Within r2SCAN meta-GGA, LiRaZr2F11 in I4/m is found to have a cell volume of 777.6 Å³, a number of formula units Z of 4 and a volume per atom of 12.96 Å³.
Within HSE06 hybrid DFT, GdYMn2Fe2Si4 in C222 (remark: doubtful) is found to have a conventional cell volume of 340.9 Å³, a number of formula units Z of 2 and a volume per atom of 17.04 Å³.
Nb5C4O2 in P-3m1 was studied in r2SCAN meta-GGA, where its volume of the conventional unit cell equals 127.6 Å³ and its number of formula units Z equals 1.
TiTaWMo in Pm was studied in PET-OMat-S (machine-learned potential), where its conventional cell volume (Z = 1) equals 66.32 Å³.
Within r2SCAN meta-GGA, Tl2Pb2NpO6 in C2/m is found to have a unit-cell volume (22 atoms) of 445.3 Å³ and a volume per atom of 20.24 Å³.
Within r2SCAN meta-GGA, Zr2WB6 in P6/mmm is found to have a unit-cell volume (Z = 1) of 87.39 Å³.
Within optB88-vdW, Cu3Sn in I4/mmm is found to have a volume of the conventional unit cell of 117.0 Å³, a number of formula units Z of 2 and a volume per atom of 14.63 Å³.
Within r2SCAN meta-GGA, Rh4ZnSi2 in C2/m is found to have a unit cell volume (14 atoms) of 193.8 Å³ and a volume per atom of 13.84 Å³.
CuMnSeI in Cc was studied in r2SCAN meta-GGA, where its conventional cell volume equals 423.4 Å³ and its number of atoms in the cell equals 16.
Within PET-OMAD-S (machine-learned potential), GaCl3 in R-3c is found to have a cell volume (hexagonal axes, Z = 6) of 500.9 Å³.
Within HISS, Nb5W3 in Cmmm is found to have a unit cell volume (16 atoms) of 270.0 Å³.
Within HSE06 hybrid DFT, CaLaCoCu in Amm2 is found to have a cell volume (Z = 2) of 183.2 Å³ and a volume per atom of 22.90 Å³.
Within MACE-MPA-0+D3(BJ) (machine-learned potential), C16H12O2S9 in P-1 is found to have a volume of the conventional unit cell (Z = 2) of 1031 Å³.
Zr2NiPdSn2 in P-4m2 was studied in r2SCAN meta-GGA, where its cell volume V (6 atoms) equals 121.6 Å³.
BaCaMg in P4/nmm was studied in r2SCAN meta-GGA, where its unit cell volume equals 254.2 Å³, its number of atoms in the cell equals 6 and its volume per atom equals 42.37 Å³.
Within r2SCAN meta-GGA, Lu3InN2 in P63/mmc is found to have a conventional cell volume of 208.1 Å³ and a number of atoms in the cell of 12.
Within optB88-vdW, WO2 in Fm-3m is found to have a unit cell volume of 120.3 Å³, a number of atoms in the cell of 12 and a volume per atom of 10.03 Å³.
In2Ga2As3Sb in R3m was studied in vdW-DF-C09, where its unit cell volume (hexagonal axes, 24 atoms) equals 660.5 Å³.
Within r2SCAN meta-GGA, La6Sn2CO in Fm-3m is found to have a unit cell volume (Z = 4) of 1086 Å³.
Sc3Ti3Ru2Al4 in I4/mmm was studied in rMS-RPBEl, where its unit-cell volume equals 407.6 Å³ and its number of atoms in the cell equals 24.
tetragonal PbTiO3 in P4mm was studied in PET-OMat-S (machine-learned potential), where its cell volume (Z = 1) equals 70.13 Å³.
MoReSe4 in P-6m2 was studied in PBE+D3(BJ), where its unit cell volume equals 116.5 Å³ and its number of atoms in the cell equals 6.
Pd6In2SnSb in P-6m2 was studied in DFT (PBEsol), where its cell volume (Z = 1) equals 184.5 Å³.
Within r2SCAN meta-GGA, RuCo2Al3 in P4/mmm is found to have a cell volume V (6 atoms) of 71.96 Å³.
Within r2SCAN meta-GGA, Ga4Al2P3As3 in P-4m2 is found to have a conventional cell volume of 258.5 Å³, a number of formula units Z of 1 and a volume per atom of 21.54 Å³.
Co4Pd3Ni2 in C2/m was studied in DFT (PBEsol), where its unit cell volume equals 215.3 Å³, its number of atoms in the cell equals 18 and its volume per atom equals 11.96 Å³.
Within DFT (PBEsol), CuAl3As2Te2 in P-4m2 is found to have a unit cell volume of 198.8 Å³ and a number of formula units Z of 1.
Within r2SCAN meta-GGA, K3Ba4AgHf4Ta4O24 in P-43m is found to have a unit cell volume of 545.6 Å³ and a number of atoms in the cell of 40.
Within r2SCAN meta-GGA, Li2HfF6 in P-31m is found to have a cell volume (9 atoms) of 96.20 Å³ and a volume per atom of 10.69 Å³.
MnOs3 in P63/mmc was studied in r2SCAN meta-GGA, where its unit cell volume equals 111.0 Å³ and its number of formula units Z equals 2.
CsIF6 in R-3 was studied in r2SCAN+rVV10, where its conventional cell volume (hexagonal axes) equals 429.1 Å³ and its number of atoms in the cell equals 24.
Within r2SCAN+D3(BJ), Na2HfWO6 in R-3 is found to have a unit cell volume (hexagonal axes) of 355.7 Å³, a number of atoms in the cell of 30 and a volume per atom of 11.86 Å³.